Simulation summary

We ran r2SCAN and HSE06 on Ba3Cu2Al2F16 (P21) and found that its static dielectric constant is 9.
When CaLaZnNbO6 (P1) is calculated with r2SCAN, the static dielectric constant is 61.
We ran r2SCAN+U and HSE06 on BaMnTeO6 (P312) and found that its static dielectric constant is 11.
We ran r2SCAN on ZrTi2Pt4Sb4 (zirconium titanium platinum antimonide) (I-42m) and found that its static dielectric constant is 21.
We ran PBEsol on Sr4SeS5 (Cm) and found that its static dielectric constant is 21.
When InB3N4 (P-43m) is calculated with PBEsol, the static dielectric constant is 13.
We ran r2SCAN on Ga4SeS3Te2 (Cm) and found that its static dielectric constant is 9.
We ran r2SCAN+U and HSE06 on Y2NiPtO6 (P21/c) and found that its static dielectric constant is 15.